Co2GeSi (P21/m) | SevenNet-0 (machine-learned potential) | unit cell volume (8 atoms) 98.98 Å³ | volume per atom 12.37 Å³
B3W2 (Cmcm, #63) | r2SCAN | volume of the conventional unit cell (20 atoms) 187.6 Å³
C20H17ClN2O4 (P1, #1) | r2SCAN+D3(BJ) | unit-cell volume (Z = 1) 422.4 Å³ | volume per atom 9.599 Å³
LaNi2Sb2 (I4/mmm, #139) | SevenNet-0 (machine-learned potential) | conventional cell volume (Z = 2) 209.1 Å³ | volume per atom 20.91 Å³
Mg3Pd3Sn (Cmmm, #65) | r2SCAN | cell volume 507.6 Å³ | number of formula units Z 4
CoIrV6 (I4/mmm, #139) | PBEsol | unit-cell volume (16 atoms) 202.5 Å³
ordered Al0.5Ga0.5P (P-4m2, #115) | PBE | conventional cell volume 83.55 Å³ | number of atoms in the cell 4
HgZnTe2 (P-4m2) | MACE-MPA-0+D3(BJ) (machine-learned potential) | volume of the conventional unit cell 127.3 Å³ | number of formula units Z 1
CuGdLaO4 (Cmcm, #63) | PBEsol | cell volume 372.3 Å³ | number of atoms in the cell 28
CrIn11O48W12 (Fmmm, #69) | r2SCAN+U | unit-cell volume 3453 Å³ | number of formula units Z 4
I4PtRb2 (P4/mmm, #123) | r2SCAN+rVV10 | conventional cell volume 307.1 Å³ | number of atoms in the cell 7
beryllium silicate (I-4, #82) | r2SCAN | volume of the conventional unit cell 119.1 Å³ | number of formula units Z 2
BaPbNb2O6 (Fm-3m) | r2SCAN | volume of the conventional unit cell (Z = 4) 543.0 Å³
kieserite (MgSO4·H2O) | r2SCAN+rVV10 | unit cell volume (Z = 4) 348.8 Å³
In2NP (P3m1) | PET-OMat-S (machine-learned potential) | unit cell volume (4 atoms) 84.12 Å³ | volume per atom 21.03 Å³
RuTa2 (I4/mmm, #139) | WC | unit-cell volume 97.95 Å³ | number of formula units Z 2
Te2Se (P63mc) | r2SCAN+rVV10 | unit-cell volume 182.8 Å³ | number of formula units Z 2
chalcopyrite CdSb2Sn | WC | unit cell volume (Z = 4) 543.2 Å³ | volume per atom 33.95 Å³
GaBi (P4/nmm) | PBEsol | unit cell volume (Z = 2) 102.6 Å³
AgCr5Ga3 (P63/mcm, #193) | PBE | cell volume (Z = 2) 257.0 Å³
La2O2Si (I4/mmm, #139) | HSE06 | volume of the unit cell (10 atoms) 222.6 Å³ | volume per atom 22.26 Å³
As4CuTi2 (P-4m2, #115) | r2SCAN | conventional cell volume 118.3 Å³ | number of formula units Z 1
TiFe2Cr (P4/mmm) | WC | unit-cell volume (Z = 1) 47.07 Å³
wurtzite-derived MoN4Zn3 | r2SCAN | unit-cell volume 194.1 Å³ | number of formula units Z 2